Calculated properties

According to harmonic phonons (r2SCAN+U, with PBEsol+U's Born charges), Cs2NiO2 [I4/mmm] has a softest zone-centre optic mode frequency (r²SCAN+U, negative when imaginary) of 47 cm-1, a r2SCAN+U maximum zone-center phonon frequency without the nonanalytic correction of 831 cm-1, a wavenumber of the softest cell-doubling mode from r²SCAN+U (negative when imaginary) of 29 cm-1, an imaginary soft-mode frequency from r2SCAN with a Hubbard U correction (most negative value, 0 if none) of 0 cm-1, a highest r2SCAN+U phonon frequency of 879 cm-1 and a mean phonon wavenumber at the r²SCAN+U level of 194 cm-1.